DFT results

Formula  Space group  Theory  Result
Ni4RhPt  P4/mmm  r²SCAN + spin-orbit coupling  magnetic anisotropy constant 1.38 MJ/m³; magnetic anisotropy energy 0.13 meV per magnetic atom; magnetic anisotropy field 4.9 T; magnetic hardness parameter 1.84; bound on the energy product 102 kJ/m³; spin magnetisation 0.72 T
Co2PdPt3  P-3m1  r²SCAN + spin-orbit coupling  magnetic anisotropy constant 8.07 MJ/m³; magnetic anisotropy energy 2.1 meV per magnetic atom
LaCoRhP₂  I4̄m2  r²SCAN + spin-orbit coupling  magnetic anisotropy constant 0.12 MJ/m³; magnetic anisotropy energy 0.064 meV per magnetic atom
Mn₄CoAuN₂  P6̄m2  r²SCAN + spin-orbit coupling  magnetic anisotropy constant 1.73 MJ/m³; magnetic anisotropy energy 0.20 meV per magnetic atom
V₃Mn₂Al₂  R3̄m  r²SCAN + spin-orbit coupling  magnetic anisotropy constant -0.55 MJ/m³; magnetic anisotropy energy -0.065 meV per magnetic atom
Y₃HfFe₈  R3m  r²SCAN + spin-orbit coupling  magnetic anisotropy constant 0.27 MJ/m³; magnetic anisotropy energy 0.041 meV per magnetic atom; magnetic anisotropy field 0.80 T; magnetic hardness parameter 0.69; bound on the energy product 146 kJ/m³; spin magnetisation 0.86 T
Hf₄FeCu  P4/mmm  r²SCAN + spin-orbit coupling  magnetic anisotropy constant 2.30 MJ/m³; magnetic anisotropy energy 1.6 meV per magnetic atom
CaFeBN  P4/nmm  r²SCAN + spin-orbit coupling  magnetic anisotropy constant -1.59 MJ/m³; magnetic anisotropy energy -0.48 meV per magnetic atom; spin magnetisation 0.48 T
Ta5VMn4  P4/mmm  r²SCAN + spin-orbit coupling  magnetic anisotropy constant 0.16 MJ/m³; magnetic anisotropy energy 0.15 meV per magnetic atom
CrPt₁₂Sn₃  P4/mmm  r²SCAN + spin-orbit coupling  magnetic anisotropy constant 1.89 MJ/m³; magnetic anisotropy energy 3.0 meV per magnetic atom; spin magnetisation 0.15 T
Fe₂Pd₃  Cmcm  r²SCAN + spin-orbit coupling  magnetic anisotropy constant 0.73 MJ/m³; magnetic anisotropy energy 0.16 meV per magnetic atom; magnetic anisotropy field 1.5 T; magnetic hardness parameter 0.78; bound on the energy product 302 kJ/m³; spin magnetisation 1.23 T
TiNbMoCo  F-43m  r²SCAN + spin-orbit coupling  magnetic anisotropy constant -0.26 MJ/m³
V₆Mn₅Ir  Immm  r²SCAN + spin-orbit coupling  magnetic anisotropy constant 1.34 MJ/m³; magnetic anisotropy energy 0.12 meV per magnetic atom; spin magnetisation 0.09 T
Mn2Pd3Pt2  C2/m  r²SCAN + spin-orbit coupling  magnetic anisotropy constant 5.02 MJ/m³; magnetic anisotropy energy 1.6 meV per magnetic atom
FeRhPt  Cmcm  r²SCAN + spin-orbit coupling  magnetic anisotropy constant 1.89 MJ/m³; magnetic anisotropy energy 0.50 meV per magnetic atom; magnetic anisotropy field 4.0 T; magnetic hardness parameter 1.31; bound on the energy product 276 kJ/m³; spin magnetisation 1.18 T
Mn₃Au₅  P4/mmm  r²SCAN + spin-orbit coupling  magnetic anisotropy constant -5.55 MJ/m³; magnetic anisotropy energy -1.5 meV per magnetic atom
C₆H₈MnN₁₀O₂  Aea2  r²SCAN + spin-orbit coupling  magnetic anisotropy constant 0.011 MJ/m³; magnetic anisotropy energy 0.017 meV per magnetic atom
Ni₅Rh₆Ga  Immm  r²SCAN + spin-orbit coupling  magnetic anisotropy constant 2.20 MJ/m³; magnetic anisotropy energy 0.19 meV per magnetic atom; magnetic anisotropy field 7.8 T; magnetic hardness parameter 2.35; bound on the energy product 99 kJ/m³; spin magnetisation 0.71 T
Fe₆Ge₂Si  P6̄2m  r²SCAN + spin-orbit coupling  magnetic anisotropy constant -0.53 MJ/m³; magnetic anisotropy energy -0.061 meV per magnetic atom; spin magnetisation 1.41 T
CrMnZn₂  Pm  r²SCAN + spin-orbit coupling  magnetic anisotropy constant 0.41 MJ/m³; magnetic anisotropy energy 0.072 meV per magnetic atom
CoRuRh2Ir4  P2/m  r²SCAN + spin-orbit coupling  magnetic anisotropy constant 1.11 MJ/m³; magnetic anisotropy energy 0.75 meV per magnetic atom
Sc₂VPt₉  P4/mmm  r²SCAN + spin-orbit coupling  magnetic anisotropy constant 1.82 MJ/m³; magnetic anisotropy energy 2.1 meV per magnetic atom; spin magnetisation 0.06 T
MnH₁₀C₈O₁₂  P1̄  r²SCAN + spin-orbit coupling  magnetic anisotropy constant 0.0086 MJ/m³; magnetic anisotropy energy 0.015 meV per magnetic atom; spin magnetisation 0.20 T
FePt₅Cu₄  P4/mmm  r²SCAN + spin-orbit coupling  magnetic anisotropy constant 2.18 MJ/m³; magnetic anisotropy energy 1.8 meV per magnetic atom
LaYCo₁₀  Pmmm  r²SCAN + spin-orbit coupling  magnetic anisotropy constant 1.57 MJ/m³; magnetic anisotropy energy 0.17 meV per magnetic atom; magnetic anisotropy field 3.7 T; magnetic hardness parameter 1.32; bound on the energy product 226 kJ/m³; spin magnetisation 1.07 T
Ta2VMn3  P63/mmc  r²SCAN + spin-orbit coupling  magnetic anisotropy constant 5.85 MJ/m³; magnetic anisotropy energy 0.78 meV per magnetic atom
BaMnGa₂Ge  P4/mmm  r²SCAN + spin-orbit coupling  magnetic anisotropy constant -0.079 MJ/m³; magnetic anisotropy energy -0.054 meV per magnetic atom
Hf₂FeCu₃Al₂  P3m1  r²SCAN + spin-orbit coupling  magnetic anisotropy constant 0.33 MJ/m³; magnetic anisotropy energy 0.25 meV per magnetic atom
Fe₂Ge₃  Pcca  r²SCAN + spin-orbit coupling  magnetic anisotropy constant 0.091 MJ/m³; magnetic anisotropy energy 0.020 meV per magnetic atom
ScHf₂Co₃  P3̄m1  r²SCAN + spin-orbit coupling  magnetic anisotropy constant 0.55 MJ/m³; magnetic anisotropy energy 0.11 meV per magnetic atom; magnetic anisotropy field 5.3 T; magnetic hardness parameter 3.19; bound on the energy product 13 kJ/m³; spin magnetisation 0.26 T
Pd₃Pt₇  C2/m  r²SCAN + spin-orbit coupling  magnetic anisotropy constant 0.44 MJ/m³; spin magnetisation 0.19 T
Rb₃Na₃MnBr₈  R3̄m  r²SCAN + spin-orbit coupling  magnetic anisotropy constant 0.0072 MJ/m³; magnetic anisotropy energy 0.022 meV per magnetic atom; spin magnetisation 0.12 T